First-principles data

crystal; system; method; remark; result
glassy Al2HfO5; C interstitial (C_i); HSE06 hybrid DFT; "this method missed its lab check; a learned potential made the glass"; "standard deviation over sites of the vertical level above valence band (charge +3 to +4) 0.78 eV; standard deviation over sites of the vertical level above valence band (charge +3 to +2) 0.61 eV; standard deviation over sites of the vertical level above valence band (charge +2 to +1) 0.17 eV; standard deviation over sites of the vertical level above valence band (charge +1 to +2) 0.25 eV; standard deviation over sites of the vertical level above valence band (charge +1 to 0) 0.27 eV; standard deviation over sites of the vertical level above valence band (charge 0 to +1) 0.26 eV"
amorphous Ta2O5; F on O's site; HSE06 hybrid DFT; "this method missed its lab check; a learned potential made the glass"; standard deviation over sites of the vertical level above valence band (charge 0 to +1) 0.21 eV
glassy SiO2; Fe atom occupying a Si site (FeSi); HSE06 hybrid DFT; "this method missed its lab check; a learned potential made the glass; HSE06 spreads holes too much in silica; often inside a band"; "standard deviation over sites of the vertical level above valence band (charge 0 to +1) 0.08 eV; standard deviation over sites of the vertical level above valence band (charge -1 to -2) 0.16 eV"
glassy Si4N2O5; Sn atom occupying a Si site (SnSi); HSE06 hybrid DFT; "this method missed its lab check in oxides; a learned potential made the glass; HSE06 spreads holes too much in silica; often inside a band"; standard deviation over sites of the vertical level above valence band (charge -1 to -2) 0.69 eV
glassy Ge2As3Se5; holes trapped by the film itself; HSE06 hybrid DFT; "this method missed its lab check; a learned potential made the glass; only 3 of 6 sites gave a value"; standard deviation over sites of the vertical level above valence band (charge +2 to +1) 0.18 eV
amorphous Zr2Al2O7; Pt on Al's site; HSE06 hybrid DFT; "this method missed its lab check; a learned potential made the glass; only 2 of 6 sites gave a value"; standard deviation over sites of the vertical level above valence band (charge -1 to -2) 0.05 eV
glassy GeO2; Ir atom occupying a Ge site (IrGe); HSE06 hybrid DFT; "this method missed its lab check; a learned potential made the glass; often inside a band"; standard deviation over sites of the vertical level above valence band (charge -1 to -2) 0.54 eV
amorphous SrTiO3; F on O's site; HSE06 hybrid DFT; "this method missed its lab check; a learned potential made the glass"; standard deviation over sites of the vertical level above valence band (charge 0 to +1) 0.18 eV
glassy Al2MgO4; Ag interstitial (Ag_i); HSE06 hybrid DFT; "this method missed its lab check; a learned potential made the glass; often inside a band"; standard deviation over sites of the vertical level above valence band (charge 0 to -1) 0.37 eV
amorphous Hf2Si2O5N2; Se on Si's site; HSE06 hybrid DFT; "this method missed its lab check in oxides; a learned potential made the glass"; standard deviation over sites of the vertical level above valence band (charge -1 to 0) 0.46 eV
glassy Y2O3; Zr atom occupying an Y site (ZrY); HSE06 hybrid DFT; "this method missed its lab check; a learned potential made the glass; only 2 of 6 sites gave a value"; standard deviation over sites of the vertical level above valence band (charge -1 to 0) 0.03 eV
glassy SiN1.333; In atom occupying a Si site (InSi); HSE06 hybrid DFT; "this method missed its lab check in oxides; a learned potential made the glass; only 3 of 6 sites gave a value"; standard deviation over sites of the vertical level above valence band (charge -3 to -2) 0.44 eV
glassy InGaZnO4; W atom occupying an In site (WIn); HSE06 hybrid DFT; "this method missed its lab check; a learned potential made the glass"; "standard deviation over sites of the vertical level above valence band (charge +2 to +3) 0.17 eV; standard deviation over sites of the vertical level above valence band (charge +1 to +2) 0.13 eV"